## tetragonal Ag₂MnGeSe₄ (space group I4̄)
r²SCAN, for one domain at 0 K results
magnitude of the longitudinal piezoelectric coefficient d33 along c: 0.0 pC/N